Calculated properties

Task: estimate the r2SCAN+U result for Ba4FePu3O12 (P-1).
Answer: energy above hull 46 meV/atom, density 7.96 g/cm³ and formation energy with spin-orbit coupling -3.163 eV/atom

Task: estimate the r²SCAN result for AcGeBO5 (P3121).
Answer: energy above hull 0.0 meV/atom, cohesive energy 6.27 eV/atom, density 6.32 g/cm³ and formation energy with spin-orbit coupling -2.796 eV/atom